DFT results

rVV10 predicts that Sr2HgI4 (R-3m) has a compression modulus of 13 GPa.

PBEsol predicts that LiYRhSb (F-43m) has a compression modulus of 107 GPa.

PET-OMat-S+D3(BJ) (machine-learned potential) predicts that SnZrVS6 (P3m1) has a compression modulus of 40 GPa.

r2SCAN predicts that Ta2CrMn8Al (Cm) has a compression modulus of 84 GPa.

r2SCAN predicts that CaPtSi (P2_13) has a compression modulus of 92 GPa.

r2SCAN predicts that VW (Pm-3m) has a compression modulus of 259 GPa.

r2SCAN gives Tm2Ni2Al (Immm) a compression modulus of 104 GPa.

r2SCAN gives La8Sn5Te (I-4) a compression modulus of 50 GPa.

PET-OMAD-S (machine-learned potential) gives Nb4Au (I4/m) a compression modulus of 166 GPa.

MACE-MPA-0+D3(BJ) (machine-learned potential) predicts that CaLa2O4 (Fd-3m) has a compression modulus of 90 GPa.

r2SCAN predicts that Ni2PdP (Cmcm) has a compression modulus of 202 GPa.

r2SCAN gives TbPt4In (F-43m) a compression modulus of 179 GPa.